Sr2SeH2 (C2/m, No. 12); PET-OMat-S (machine-learned potential); conventional cell volume 205.4 Å³; number of formula units Z 2; volume per atom 20.54 Å³
ScTa2C2 (C2/c); r2SCAN meta-GGA; unit cell volume 271.6 Å³; number of atoms in the cell 20; volume per atom 13.58 Å³
MgLi3GeP3 (Cm, No. 8); r2SCAN meta-GGA; unit cell volume (16 atoms) 294.4 Å³
AlMg (R-3m, No. 166); MACE-MPA-0 (machine-learned potential); unit cell volume (hexagonal axes) 117.3 Å³; number of formula units Z 3; volume per atom 19.55 Å³
In2NSb (P-4m2, No. 115); DFT (PBE); unit cell volume 99.13 Å³; number of formula units Z 1
Er2Fe3CoSi4 (P-4m2); DFT (PBE); volume of the unit cell 146.3 Å³; number of formula units Z 1
LaAuC (C2/m); r2SCAN+rVV10; unit cell volume (12 atoms) 261.7 Å³
AlB2 (P6/mmm, No. 191); PET-OMAD-S (machine-learned potential); cell volume 25.37 Å³; number of atoms in the cell 3
InIrYb (Pnma, No. 62); r2SCAN meta-GGA; cell volume 252.7 Å³; number of formula units Z 4
Ru6WNbSi4 (I4/mmm, No. 139); HSE06 hybrid DFT; unit cell volume (24 atoms) 313.8 Å³; volume per atom 13.07 Å³
TlRbGeCl5Br (Imm2, No. 44); DFT (PBEsol); cell volume V (Z = 2) 482.1 Å³; volume per atom 26.78 Å³
Sn2GeSe6 (C2/m, No. 12); CHGNet 0.3.0+D3(BJ) (machine-learned potential); volume of the conventional unit cell 426.7 Å³; number of atoms in the cell 18